We ran r2SCAN+rVV10 with HSE06 band edges on Ir(111) on Li2CO3(001) and found that its electron barrier is 4.80 eV.